Simulation summary

r2SCAN+rVV10 gives In4ZnP4S (R3m, No. 160) (at 300 K) a frequency below which heat is carried in 100 nm grains (50%) of 59 cm-1 and a frequency below which heat is carried in 100 nm grains (90%) of 112 cm-1.
r²SCAN predicts that alpha-P3N5 (C2/c) (at 600 K) has a frequency below which heat is carried in 100 nm grains (50%) of 222 cm-1 and a frequency below which heat is carried in 100 nm grains (90%) of 671 cm-1.